When MgScAlO4 [P2/m] is calculated with r2SCAN, the cell volume V is 150.2 Å³, the number of atoms in the cell is 14 and the volume per atom is 10.73 Å³.
We ran PET-MAD-S 1.6 (machine-learned potential) on alpha-CuInSe2 and found that its cell volume V (16 atoms) is 393.4 Å³.